Calculated properties

compound; space group; system; functional; result
hexagonal La2O2S; -; biaxial ε∥ = +2.4%, (0001) plane; DFT (r2SCAN); "harmonic average of the effective mass of holes over crystal directions 1.946 m_e; E_strained − E_unstrained 11.86 meV/atom; direction-averaged in-plane stress σip (positive for tension) 3.915 GPa"
La2Ni2O5; Cmmm, #65; -; r2SCAN+U; "maximum local magnetic moment 1.52 μB; magnetization 0.00 T; energy of the lowest non-ferromagnetic order relative to the ferromagnetic state -169 meV per magnetic atom"